NaLuBi2O6 [#146] by DFT-PBEsol => conventional cell volume (hexagonal axes) 439.0 Å³, number of atoms in the cell 30